DFT-r2SCAN predicts that the 193Ir Mössbauer spectrum of Cr1 Ir1 Se4 (P21/c, monoclinic) has a δ(Ir) relative to metallic Ir of -1.00 mm/s.
DFT-r2SCAN gives the 193Ir Mössbauer spectrum of H6 Ir1 Li1 Tl2 (P-3m1, trigonal) a δ(Ir) relative to metallic Ir of 0.52 mm/s.
DFT-r2SCAN predicts that the 193Ir Mössbauer spectrum of Ga6 Ir1 Ru5 (Immm, orthorhombic) has a δ(Ir) relative to metallic Ir of -0.93 mm/s.
DFT-r2SCAN predicts that the 193Ir Mössbauer spectrum of Au2 Gd2 In3 Ir1 Y1 (Amm2, orthorhombic) has a δ(Ir) relative to metallic Ir of 0.38 mm/s.
DFT-r2SCAN gives the 193Ir Mössbauer spectrum of In7IrTaO8 (F-43m) a δ(Ir) relative to metallic Ir of -0.59 mm/s and a ΔE_Q(Ir) of 0.00 mm/s.
DFT-r2SCAN gives the 193Ir Mössbauer spectrum of Ga3 Ge2 Ir1 Mg3 (P-62m, hexagonal) a δ(Ir) relative to metallic Ir of 0.45 mm/s.
DFT-r2SCAN gives the 193Ir Mössbauer spectrum of Fe2 Ir1 Mn1 (P4/mmm, tetragonal) a δ(Ir) relative to metallic Ir of 0.99 mm/s.
DFT-r2SCAN gives the 193Ir Mössbauer spectrum of Ir1 Mg1 Zr1 (Pnma, orthorhombic) a δ(Ir) relative to metallic Ir of 1.87 mm/s.
DFT-r2SCAN predicts that the 193Ir Mössbauer spectrum of Ir1 O6 Sn1 Sr1 (P-31c, trigonal) has a δ(Ir) relative to metallic Ir of 0.90 mm/s.
DFT-r2SCAN predicts that the 193Ir Mössbauer spectrum of Ge1 Ir1 Mn3 (P213, cubic) has a δ(Ir) relative to metallic Ir of 0.37 mm/s.
DFT-r2SCAN predicts that the 193Ir Mössbauer spectrum of BaRhIrCu (R3m) has a δ(Ir) relative to metallic Ir of 1.44 mm/s.
DFT-r2SCAN gives the 193Ir Mössbauer spectrum of Ir1 Li1 Sn4 (I4/mcm, tetragonal) a δ(Ir) relative to metallic Ir of -0.72 mm/s.